r²SCAN+rVV10 run on amorphous Si0.72Ca0.28O1.32N0.27 (remark: a learned potential made the glass) finished: average Born dynamical charge of calcium = 2.36 e, average Born dynamical charge of nitrogen = -2.07 e, average Born dynamical charge of oxygen = -1.78 e, average Born dynamical charge of silicon = 3.12 e
DFT-r2SCAN run on tetragonal Co2YSi2 (I4/mmm) finished: exothermicity of the reaction with Mg(s) = 0.00 eV per Mg atom, weight gain in the first step of magnesium uptake = 0.0 %
DFT-HSE06 run on tetragonal CuPtO4 (I4_1md) finished: N(E) within ~0.4 eV of EF = 0.096 states/eV per atom, spin polarisation of the electronic states near the Fermi level = -97.11 %, largest on-site spin moment = 1.138 μ_B
r²SCAN+rVV10 run on trigonal PaNaCsBr6 (P-31c) finished: magnitude of CQ(Na) = 0.096 MHz, highest-frequency Na NQR line = 0.048 MHz, Vzz(Br) = 7.47 ×10²¹ V/m², quadrupole asymmetry parameter for bromine = 0.41, magnitude of CQ(Br) = 55.7 MHz, highest-frequency Br NQR line = 28.6 MHz
DFT-r2SCAN run on hexagonal GaIrTa (P-62m) finished: superconducting gap parameter Δ = 0.20 meV, relative spread of the superconducting gap = 110 %, London magnetic penetration depth = 76 nm, coherence length in the superconducting state = 280 nm, γ (with electron-phonon mass enhancement) = 3.7 mJ/(K² mol of formula units), spin-summed density of states at the Fermi energy = 0.34 per eV per atom
r²SCAN+rVV10 run on monoclinic La4B4Br5 (C2/m) finished: shear modulus of elasticity = 18.4 GPa, Young's modulus (Y) = 45.3 GPa, Poisson ratio (ν) = 0.23, mass density = 5.00 g/cm3, bulk modulus B = 19.0 GPa, universal anisotropy factor AU = 5.2
r²SCAN+rVV10 run on orthorhombic ordered Mg0.5Zn0.5Se (Pna2_1) finished: m*_DOS (electrons) = 0.18 m_e, electron effective density of states (Nc) at 300 K = 1.9e+18 cm⁻³, energy separation to the next conduction band = 0.94 eV, valence-band hole effective mass = 1.4 m_e, hole DOS mass mdh = 2.2 m_e, valence-band effective DOS at 300 K = 8.1e+19 cm⁻³
mBEEF run on rhombohedral Cu2AgSr (R-3m) finished: N(E) within ~0.2 eV of EF = 0.374 states/eV per atom, mean Fermi velocity ⟨vF⟩ = 7.443 10⁵ m/s
MACE-MPA-0 (machine-learned potential) run on Sc5C (R-3m), (11-20) surface, 4.9 Å film finished: surface energy γ = 1.3 J/m2
r²SCAN+rVV10 run on amorphous Sb36Ge19Te28S17 (remark: a learned potential made the glass) finished: constant-volume specific heat (harmonic approximation, 100 K) = 0.189 J g⁻¹ K⁻¹, constant-volume specific heat (harmonic approximation, 150 K) = 0.217 J g⁻¹ K⁻¹, constant-volume specific heat (harmonic approximation, 200 K) = 0.231 J g⁻¹ K⁻¹, constant-volume specific heat (harmonic approximation, 250 K) = 0.238 J g⁻¹ K⁻¹, constant-volume specific heat (harmonic approximation, 300 K) = 0.242 J g⁻¹ K⁻¹, constant-volume specific heat (harmonic approximation, 400 K) = 0.246 J g⁻¹ K⁻¹
r²SCAN with HSE06 band edges run on monoclinic ordered In0.125Ga0.875N (Cm), Ga interstitial finished: number of unpaired electrons (q = +3) = 0.00, number of unpaired electrons (q = +2) = 1, number of unpaired electrons (q = +1) = 0.00
PET-OMat-S (machine-learned potential) run on tetragonal Cu2RhSc (I4/mmm) finished: stiffness matrix element C44 = 75.86 GPa, ν (Hill average) = 0.322, longitudinal sound velocity vl (polycrystalline) = 5.068 km s⁻¹, polycrystalline transverse sound velocity = 2.597 km s⁻¹, ΘD (elastic) = 356.8 K